Compound  Functional  Volume of the unit cell [Å³]  Number of formula units Z
WC-type zirconium monotelluride  r2SCAN meta-GGA  48.54  1